{"compound": "CsK2Bi", "space_group": "Fm-3m", "method": "r2SCAN", "formation energy [eV per atom]": -0.53}